Calculated properties

formula	symmetry	theory	reflectivity for light of wavelength 450 nm [%]	reflectivity for light of wavelength 550 nm [%]	reflectivity for light of wavelength 633 nm [%]	reflectivity for light of wavelength 650 nm [%]
Mg₅Pd	P4/mmm, No. 123	r2SCAN	85	85	86	86
VMo3P2	Immm	r2SCAN	55	57	58	59
Rh₄AuZn₅	P4/mmm, No. 123	r2SCAN	57	56	57	57
Mg₂AgAl₃	P6₃/mmc, No. 194	r2SCAN	77	76	77	77
Au3In2Ge	Cmc21	r2SCAN	80	80	81	81
Sr₃Ca₄Sn₃N₂	Cmmm, No. 65	r2SCAN	36	37	37	37
ordered Hf₀.₅Ti₀.₅As₀.₅P₀.₅	P6̄m2, No. 187	r2SCAN	45	49	48	47
FeIr₅Al₄	P4/mmm, No. 123	r2SCAN	47	45	47	48
Y₂Ir₃PtGe₄	P4̄m2, No. 115	r2SCAN	41	46	55	57
Li₆AuCd₅	Immm, No. 71	r2SCAN	83	80	81	81
Si₂Se	Cmcm, No. 63	r2SCAN+rVV10	32	31	30	30
Fe₅Pt₄	I4/mmm, No. 139	r2SCAN	62	61	61	60
Sr₄LaSe₅	I4/mmm, No. 139	r2SCAN+rVV10	15	12	9	8
ErCo₃B₂	P6/mmm, No. 191	r2SCAN	47	50	56	57
ordered In₀.₇₅Ga₀.₂₅Bi	P4̄3m, No. 215	r2SCAN+rVV10	49	55	58	59
La₃Mg₂Ag₃In	Amm2, No. 38	r2SCAN	52	60	62	62
Rh₂AgSn₂	P4/mbm, No. 127	r2SCAN	44	46	48	48
LaSc₂	P3̄m1, No. 164	r2SCAN	66	65	66	66
BaPd9Ge2	I41/amd	r2SCAN	58	59	60	60
Ir₂Al₉	P2₁/c, No. 14	r2SCAN	57	54	55	56
Au₂In₂Bi	Cmc2₁, No. 36	r2SCAN	75	77	77	78
ScHf₂Pt₂	P4/mbm, No. 127	r2SCAN	47	55	57	57
BiIn₃Te₂	I4/mmm, No. 139	r2SCAN+rVV10	61	56	61	62
WCoP	Pnma, No. 62	r2SCAN	48	54	54	54
Ca₂Pd₅Au₁₂	R3̄m, No. 166	r2SCAN	53	53	58	58
Sc₆GeTe₂Se₃	C2/m, No. 12	r2SCAN	31	30	31	30
Nb₈Ir	I4/mmm, No. 139	r2SCAN	58	64	67	68
YPtGe	Pnma	r2SCAN	38	43	43	43
TiCuZn₆	P4/mmm, No. 123	r2SCAN	55	61	58	60
SrCaIrGa	R3m	r2SCAN+rVV10	52	49	39	41
Ca₂InSbN	P4/mmm, No. 123	r2SCAN	56	49	41	39
Cr₂GaC (chromium gallium carbide)	R3̄m, No. 166	r2SCAN	47	51	56	57